orthorhombic Pd₃NiSb₂ (space group Cmc2₁, orthorhombic) | r2SCAN meta-GGA | energy of formation: -0.35 eV per atom
triclinic Ga₅BaSi₃ (space group P1, triclinic) | r2SCAN meta-GGA | calculated band gap: 0.00 eV
monoclinic Cu₂Pt₄Rh₃ (space group C2/m, monoclinic) | r2SCAN meta-GGA | unscreened plasma energy of free electrons: 3.78 eV | least unscreened plasma energy over polarisations: 2.82 eV | plasmonic quality −ε1/ε2 at 633 nm: 0.79 | sunlight absorbed by an opaque piece: 24 % | daylight through a 10 nm film: 13 % | width of hyperbolic range: 0.00 eV
Ge5TeSe4 (space group Pm) | r2SCAN meta-GGA | volume: 26.0 Å³ per atom
rhombohedral SnIn₃GeSbAs₂ (space group R3m, rhombohedral), start: HSE06 | G0W0@HSE06 with spin-orbit coupling | margin of the class by G0W0: 0.18 eV
tetragonal PtOsZr₂Sb₂ (space group I-42d, tetragonal) | r2SCAN meta-GGA | calculated band gap: 1.44 eV
orthorhombic SnPt₃Ni (space group Pnma, orthorhombic), Mössbauer signal from 119Sn nuclei | r2SCAN meta-GGA | isomer shift against CaSnO3 or SnO2 (Sn): 1.32 mm/s | quadrupole splitting (Sn): 0.38 mm/s | field gradient Vzz (Sn): -4.59 ×10²¹ V/m² | field gradient's asymmetry (Sn): 0.22
tetragonal Pt₃PdNi₄ (space group P4mm, tetragonal) | r2SCAN meta-GGA (remark: metallic, and in good metals electrons carry most of the heat) | bulk over shear modulus: 2.42 | longitudinal sound speed: 4.86 km/s | transverse sound speed: 2.51 km/s | mean sound speed: 2.81 km/s | Debye temperature: 355 K | minimum lattice thermal conductivity: 0.99 W/(m K)
stannite SnCdCu₂Se₄ | r2SCAN meta-GGA | lowest optical phonon at the zone centre (negative if imaginary): 47.89 cm⁻¹
rhombohedral UCaO₄ (space group R-3m, rhombohedral) | r2SCAN meta-GGA | rms displacement along one axis at 298 K (Ca): 0.076 Å | rms displacement along one axis at 298 K (U): 0.055 Å | rms displacement along one axis at 298 K (O): 0.078 Å
polar orthorhombic ZrO₂ | r2SCAN meta-GGA (remark: without LO-TO splitting) | top optical phonon: 724 cm⁻¹ [expt.: ZrO2 (monoclinic, P21/c): highest zone-centre phonon 757 cm⁻¹ (highest Raman-active mode, Raman spectroscopy)]
Zr3Ir2In3 (space group P-62m) | r2SCAN meta-GGA | mean Bader charge (Zr): 1.60 e | mean Bader charge (Ir): -1.90 e | mean Bader charge (In): -0.33 e
tetragonal TiCu₂Ag₂S₄ (space group I-42m, tetragonal), negative charge carriers (e⁻) | r2SCAN + spin-orbit coupling | Seebeck coefficient at 600 K (doping 1e+18 per cm³): -766 μV/K | Seebeck coefficient at 600 K (doping 1e+19 per cm³): -568 μV/K | Seebeck coefficient at 600 K (doping 1e+20 per cm³): -371 μV/K | Seebeck coefficient at 600 K (doping 1e+21 per cm³): -188 μV/K
HfCu3SeS3 (space group R3m) | PET-MAD-S 1.6 (machine-learned potential) | transverse speed of sound in a polycrystal: 1.888 km/s | elastic Debye temperature: 224.6 K
Ga3AlN4 (space group Pm), Mg on Al's site, in the growth that favours it most | r2SCAN with HSE06 band edges (remark: further charges may be stable) | formation energy with Fermi level at valence band top (charge 0): 2.12 eV | formation energy with Fermi level at valence band top (charge -1): 2.61 eV
MgLuZn (space group P-62m) | r2SCAN meta-GGA | lowest optical phonon at the zone centre (negative if imaginary): 73.82 cm⁻¹
cubic LaMg(100) on top of trigonal ThCu₂P₂(0001) | r2SCAN+rVV10 with HSE06 band edges (remark: this method failed a lab check: a barrier's change between two metals on one substrate) | electron barrier: -0.05 eV | hole barrier: 0.40 eV
triclinic BiHP₄O₁₂ (space group P-1, triclinic), (0 1 0) facet, top layer H (out of HO), then O, O, P, O (out of HO) and PO, from the bulk band edges | HSE06 hybrid DFT | surface ionization energy: 9.07 eV
hexagonal GaYO₃ (space group P6₃cm, hexagonal) | a fit to the RPA's screening (on r2SCAN's bands) | inverse range of the screening: 1.43 Å⁻¹
URuSi (space group Pnma) | r2SCAN meta-GGA | calculated band gap: 0.00 eV
cubic InSc₃ (space group Pm-3m, cubic) | r2SCAN meta-GGA | shear modulus: 43.6 GPa | Young's modulus: 107 GPa | Poisson ratio: 0.23 | density: 4.48 g/cm³ | hydrostatic bulk modulus: 65.7 GPa | universal anisotropy index: 0.18 [expt.: InSc3 (hexagonal, P63/mmc): density 4.38 g/cm³]
tetragonal ordered CaMgSi₀.₇₅Ge₀.₂₅ (space group I4mm, tetragonal), +1% biaxial strain in the (001) plane | HSE06 hybrid DFT | calculated smallest direct gap: 0.489 eV | energy relative to the unstrained cell: 1.788 meV/atom | mean in-plane stress, positive in tension: 1.001 GPa
orthorhombic HfGe (space group Pnma, orthorhombic), Cu as a dilute alloying solute | r2SCAN meta-GGA | heat of solution of Cu: 0.35 eV | heat of solution of Cu at saturation: 0.62 eV | change of volume by one atom of Cu: -2.2 Å³ | binding energy of Cu with a vacancy: -0.03 eV
orthorhombic SnAu₂SrS₄ (space group I222, orthorhombic) | r2SCAN+rVV10 (remark: without LO-TO splitting) | top optical phonon: 347 cm⁻¹